DFT results

| Compound | Symmetry | Functional | Result |
|---|---|---|---|
| MnFeSiN₃ | Cc | DFT (r2SCAN) | unit cell volume 261.1 Å³; number of atoms in the cell 24 |
| Sc₁₁Ga₂₀TcO₄₈ | P1 | DFT (r2SCAN) | unit cell volume 856.0 Å³; number of atoms in the cell 80 |
| rocksalt ZrAs | - | WC | unit cell volume (8 atoms) 159.3 Å³ |
| InAlN₂ | Pmc2₁ | DFT (PBEsol) | unit cell volume 102.1 Å³; number of formula units Z 2 |
| SrAu₂AgAl₂ | P3̄m1 | OFR2 | unit cell volume (Z = 1) 124.3 Å³ |
| Sc6AsP2Sb3 | C2/m | DFT (r2SCAN) | unit cell volume 532.7 Å³; number of atoms in the cell 24; volume per atom 22.20 Å³ |
| Ca₃LaSbTe₃ | Pmma | DFT (r2SCAN) | unit cell volume (Z = 2) 535.4 Å³ |
| CsTl₄Sr₂I₉ | Cm | r²SCAN+rVV10 | unit cell volume 1393 Å³; number of formula units Z 2 |
| TiCoCuAl | P4mm | DFT (PBE) | unit cell volume (Z = 1) 52.66 Å³ |
| Sr₂LaTaO₆ | R3̄ | GAM | unit cell volume (hexagonal axes) 471.4 Å³; number of atoms in the cell 30 |
| HfSi | C2/c | PET-OMat-S (machine-learned potential) | unit cell volume 137.1 Å³; number of atoms in the cell 8 |
| TiV₂O₄ | Cmmm | r²SCAN+U | unit cell volume (Z = 2) 154.7 Å³ |
| HgGaI₃Br | P1̄ | optB86b-vdW | unit cell volume (12 atoms) 438.5 Å³ |
| CdI2-type SnSe₂ | - | PBE+D3(BJ) | unit cell volume 76.79 Å³; number of atoms in the cell 3 |
| RbKCd₂As₂ | C2/m | GAM | unit cell volume (12 atoms) 413.2 Å³; volume per atom 34.43 Å³ |
| Cr2VO5 | C2/c | r²SCAN+U | unit cell volume (Z = 4) 309.8 Å³; volume per atom 9.680 Å³ |
| Zn4In3Al5Se16 | P-4 | r²SCAN+rVV10 | unit cell volume 701.1 Å³; number of formula units Z 1 |
| cubic ScF₃ | - | DFT (PBEsol) | unit cell volume 64.82 Å³; number of atoms in the cell 4 |
| CaHgF3 | R3c | DFT (PBE) | unit cell volume (hexagonal axes) 528.8 Å³; number of formula units Z 6 |
| Zn₁₆ZrTi₇O₃₂ | C2/m | r²SCANh | unit cell volume 1214 Å³; number of formula units Z 2 |
| K₄Hf₂(O₂)F₁₀ | C2/m | r²SCAN+rVV10 | unit cell volume 517.3 Å³; number of atoms in the cell 36 |
| Ho₃GaC | Pm3̄m | DFT (r2SCAN) | unit cell volume (5 atoms) 111.1 Å³ |
| WSiGeO₆ | P2 | DFT-LDA | unit cell volume 139.8 Å³; number of formula units Z 1 |
| K₃GaF₆ | I4/m | hybrid DFT (HSE06) | unit cell volume 330.3 Å³; number of atoms in the cell 20; volume per atom 16.51 Å³ |